Computed values

HSE06 gives CsErZnTe3 (Cmcm) an ε∞ of 5.91, a refractive index of 2.43, a birefringence of 0.385, a below-bandgap Fresnel reflectance of 0.174 and an electronic polarizability of 31.2 Å³ per formula unit. HSE06 gives Cs4InSbCl12 (P4/mmm) a theoretical energy gap including spin-orbit interaction of 2.13 eV. r2SCAN gives Ta2Ru3Sn2 (R3m) (at 300 K) a 3rd-order/2nd-order force ratio in percent for thermal displacements with classical statistics of 12, a 100 × τ_4ph⁻¹/τ_total⁻¹ for heat-carrying modes of 2 and a percentage contribution of tunneling to thermal conductivity of 1. r2SCAN with HSE06 band edges gives the Zn self-interstitial in Mg3ZnO4 (Pmmm) (in the growth that favours it most) (remark: further charges may be stable) a defect formation energy E^f for a mid-gap Fermi level of 4.77 eV. r2SCAN predicts that Mo5P4 (I4/m) has a shortest Mo–P bond length of 2.40 Å. r2SCAN with HSE06 band edges predicts that a La substitutional on Sr in Sr2Zr3O8 (C2/m) (remark: further charges may be stable) has a zero-phonon line energy E_ZPL for capture of a hole by the defect with charge 0 of 4.86 eV, a relaxation energy E_rel (hole capture, initial charge 0) of 0.89 eV, an average phonon energy for hole capture in charge state 0 of 65 meV, a Huang–Rhys factor (lower bound) for hole capture in the 0 charge state of 13.7, a classical barrier for nonradiative hole capture in charge state 0 of 4.44 eV and a luminescence peak if a centre of charge 0 captures a hole radiatively of 3.97 eV. HSE06 predicts that CaCu(AsO4)(OH) (P212121) has a maximum absolute site-projected moment within Cu spheres of 0.76 μB. r2SCAN predicts that the (20-1) surface of Ca2MgCu2 (C2/c) has a vacuum work function of 3.12 eV. PBEsol predicts that YWO4 (Cmmm) has an a-axis length of 6.793 Å, a length of lattice vector b of 6.916 Å, a lattice constant c of 3.289 Å, a D_calc of 7.237 g/cm³ and a ⟨dNN⟩ of 1.999 Å. r2SCAN predicts that La2Ni2Zn (C2/c) has a Vzz at the La nucleus of 10.6 ×10²¹ V/m², an EFG asymmetry parameter η at the La site of 0.54, a size of the La NMR quadrupolar coupling CQ of 53.0 MHz, a highest pure quadrupole resonance frequency of lanthanum of 11.0 MHz, a Vzz at the Ni nucleus of 6.65 ×10²¹ V/m² and an EFG asymmetry parameter η at the Ni site of 0.15. r2SCAN shifted to the HSE06 gap predicts that HfZr2Ni4Sb4 (I-42m) has a refractive index at 589 nm (E ⊥ c) of 5.09 and a n (E ∥ c, λ = 589 nm) of 5.74. r2SCAN gives Sc4RhPd3 (P4/mmm) a highest phonon energy ħω_max of 36 meV. r2SCAN gives ScNi2Rh (P4/mmm) a formation enthalpy of -0.48 eV per atom. r2SCAN predicts that Sc4Co3In16 (P4/mmm) has a magnetization M of 0.00 μB/atom. r2SCAN+U gives MgZnNiTi3O9 (P3) (at 300 K) a κL along a of 5.6 W m-1 K-1, a lattice contribution to the b-axis thermal conductivity of 5.6 W m-1 K-1 and a lattice thermal conductivity along the c axis of 6.4 W m-1 K-1. r2SCAN gives LaPd4Zn8 (I4/mmm) a real relative permittivity (n² − k²) at 633 nm of -10 and an ε″(633 nm) of 12. HSE06 gives the H interstitial in RbZnBe3F9 (P-6c2) a (−/+) charge transition level above the VBM of 6.00 eV and a (−/+) charge transition level below the CBM of 2.81 eV. r2SCAN predicts that SrCoOSe (P63mc) (at 600 K) has a wavenumber below which vibrational modes carry 50% of the heat current of 69 cm-1 and a wavenumber below which vibrational modes carry 90% of the heat current of 138 cm-1. r2SCAN predicts that Ba2LaFe3O8 (P4/mmm) has a maximum on-site magnetic moment of 3.73 μB, a magnetisation μ0M of 0.00 T and a magnetic energy difference ΔE = E_other − EFM (lowest-energy other order) of -302 meV per magnetic atom. r2SCAN+rVV10 predicts that TcCl4F (P-1) has an average QTAIM charge of Tc of 1.97 e, an average QTAIM charge of Cl of -0.32 e and an average QTAIM charge of F of -0.68 e. r2SCAN with HSE06 band edges gives the Li interstitial in wurtzite beryllium selenide (P63mc) (in the growth that favours it most) a formation energy in the +1 charge state with the Fermi level at the valence band maximum of -0.54 eV and a formation energy in the 0 charge state with the Fermi level at the valence band maximum of 3.49 eV. r2SCAN+rVV10 predicts that amorphous Zr58Nb26Al16 oxide (remark: a learned potential made the glass) has a material density of 4.988 g/cm³, an elastic modulus of 121.151 GPa, a mean cation coordination number of 6.050, an average bond length d_avg of 2.057 Å and a per-atom formation energy of -3.363 eV per atom. HSE06 gives vanadium(III) chloride (P-1) a maximum absolute site-projected moment within V spheres of 1.74 μB. DD-RSH-CAM predicts that H4PbNCl3 (R3) (+3.38% shear strain between [1-100] and [0001]) has a theoretical Eg of 4.52 eV.